r²SCAN with HSE06 band edges predicts that Sc₃Si₅/AlAs (001) (remark: this method failed a lab check: a barrier's change between two contacts on one III–V crystal; this method failed a lab check: a barrier's change between two nitrides or other such compounds on Si or Ge) has an electron injection barrier of 0.718 eV and a hole injection barrier of 1.27 eV.